DFT results

Task: estimate the DFT (PBEsol) result for CdCu2SiS4 (Pmn21) (same cell size and shape as MnCu2SiS4) (remark: without LO-TO splitting).
Answer: ω_max(Γ) 542 cm^-1

Q: What does r2SCAN+D3(BJ) give for C6H16Al2Cl4N2 (P-1) (remark: without LO-TO splitting)?
A: The ω_max(Γ) is 3135 cm^-1.

Task: estimate the DFT (PBEsol) result for zinc blende beryllium sulfide (ε_[110] = +1%, uniaxial) (remark: without LO-TO splitting).
Answer: ω_max(Γ) 574 cm^-1

Q: What does r2SCAN+U give for Gd2V2O7 (P-1) (remark: has imaginary modes; without LO-TO splitting)?
A: The ω_max(Γ) is 879 cm^-1.

Task: estimate the DFT (r2SCAN) result for ZnPt3O6 (Cmmm) (remark: without LO-TO splitting).
Answer: ω_max(Γ) 741 cm^-1

Q: What does PET-OMat-S (machine-learned potential) give for BaNi2SbAs (I4mm) (remark: without LO-TO splitting)?
A: The ω_max(Γ) is 225 cm^-1.

Task: estimate the DFT (r2SCAN) result for Cu3TaSSe3 (R3m) (remark: without LO-TO splitting).
Answer: ω_max(Γ) 404 cm^-1

Q: What does PET-OMat-S (machine-learned potential) give for ordered In0.5Al0.5P0.25Sb0.75 (Pmm2) (remark: without LO-TO splitting)?
A: The ω_max(Γ) is 335 cm^-1.